GGA-PBEsol gives rhombohedral uranium nitride in R-3m a PBEsol gap of the bands other than f, at the valence in the Hubbard-I limit of 0.0 eV.